* HfBaP2O8 (P-3m1): SCAN unit cell volume (Z = 1) 178.2 Å³
* H2CoO2 (P-3m1): DFT (LDA) volume of the conventional unit cell 35.59 Å³, number of formula units Z 1
* GeSi3 (Cmcm): DFT (r2SCAN) conventional cell volume 331.1 Å³, number of formula units Z 4
* Hf-Pb compound HfPb (Pm-3m): DFT (r2SCAN) cell volume V 46.37 Å³, number of atoms in the cell 2, volume per atom 23.19 Å³
* Zn4CuLaSr3Na2Si5 (R3m): r2SCAN+rVV10 cell volume (hexagonal axes) 1073 Å³, number of atoms in the cell 48
* TaSiCSn (P3m1): DFT (PBE) volume of the conventional unit cell 130.5 Å³, number of formula units Z 2
* Mg4Pt2InAl (P-6m2): r2SCAN+SOC unit cell volume 149.1 Å³, number of formula units Z 1
* K2LiTlSb2 (Ibam): r2SCAN+rVV10 volume of the conventional unit cell (24 atoms) 767.8 Å³, volume per atom 31.99 Å³
* La2Rh2In (P4/mbm): RPBE cell volume 243.8 Å³, number of formula units Z 2, volume per atom 24.38 Å³
* La5Se4S (I4/mmm): PET-OMat-S (machine-learned potential) conventional cell volume 556.5 Å³, number of formula units Z 2
* ordered CdS0.5Se0.5 (Amm2): rVV10 unit-cell volume (8 atoms) 194.0 Å³, volume per atom 24.25 Å³
* yttrium ruthenium boride YRu3B2 (P6/mmm): DFT (PBEsol) volume of the unit cell (Z = 1) 77.10 Å³, volume per atom 12.85 Å³
* AgZrZn2 (Amm2): PET-OMAD-S (machine-learned potential) conventional cell volume (Z = 2) 131.9 Å³
* cubic CsHgCl3 (Pm-3m): PET-OMAD-S (machine-learned potential) conventional cell volume (Z = 1) 145.9 Å³
* InAlHgS2Te2 (C2): DFT (r2SCAN) volume of the conventional unit cell (Z = 2) 416.8 Å³
* Pd4Ge2Si3 (Amm2): DFT (PBE) unit-cell volume (Z = 2) 288.4 Å³
* Zr-Ni-Ga compound ZrNiGa2 (Cmcm): DFT (r2SCAN) unit cell volume 244.5 Å³, number of atoms in the cell 16
* lithium tantalum niobium oxide Li2TaNbO6 (C2): BLYP unit cell volume 262.4 Å³, number of formula units Z 2, volume per atom 13.12 Å³
* vanadium antimonide V3Sb4 (C2/m): DFT (r2SCAN) conventional cell volume 298.1 Å³, number of atoms in the cell 14
* silver chromium telluride AgCrTe2 (R3m): SevenNet-l3i5 (machine-learned potential) unit-cell volume (hexagonal axes, 12 atoms) 319.7 Å³
* lanthanum yttrium gallium germanide LaYGaGe (C2): MACE-MPA-0 (machine-learned potential) unit cell volume (Z = 2) 203.0 Å³, volume per atom 25.37 Å³
* cesium scandium tin oxide Cs2Sc2Sn3O10 (C2/m): DFT (r2SCAN) unit cell volume (Z = 2) 509.3 Å³
* V-Nb-Mo compound VNb2Mo5 (I4/mmm): DFT (r2SCAN) unit cell volume 253.3 Å³, number of formula units Z 2
* Mg4CdSe3Te2 (Cm): MACE-MPA-0 (machine-learned potential) unit-cell volume 606.4 Å³, number of formula units Z 2
* Co-Pd-Ni compound CoPdNi4 (P2/m): EAM (force field) cell volume V (6 atoms) 70.05 Å³, volume per atom 11.67 Å³
* NbMgKOF5 (P4mm): DFT (r2SCAN) unit cell volume 134.9 Å³, number of atoms in the cell 9
* HgAsO3 (P-31m): r2SCAN+rVV10 unit cell volume (Z = 2) 155.5 Å³
* Sr2NCl (R-3m): PET-MAD-S 1.6 (machine-learned potential) unit cell volume (hexagonal axes, Z = 3) 278.4 Å³, volume per atom 23.20 Å³
* tin germanide Sn7Ge (P-43m): DFT (PBEsol) (remark: doubtful) unit cell volume 267.7 Å³, number of formula units Z 1
* AlTaO4 (R-3m): DFT (PBE) unit cell volume (hexagonal axes, 18 atoms) 174.7 Å³, volume per atom 9.704 Å³
* Ta3GeN (Cmcm): r2SCAN+rVV10 cell volume V 283.2 Å³, number of formula units Z 4
* C4H8N12Se6 (P21/c): rVV10 unit cell volume (Z = 2) 855.4 Å³